Calculated properties

Q: What does r²SCAN+U+rVV10 give for monoclinic perovskite bismuth manganite (C2/c)?
A: The E_f is -1.70 eV/atom.